| Formula | Space group | Case | Functional | D(E) averaged from about 0.4 eV below to about 0.4 eV above E_F [states/eV per atom] |
|---|---|---|---|---|
| Zr₃Sn | Pm-3m | - | GGA-PBEsol | 1.236 |
| Ag₃Cu₃Sn₂ | P4mm | substitutional Cd impurity at the Sn site (next to 4 Ag and 8 Cu), 1 out of 8 | vdW-DF2 | 0.275 |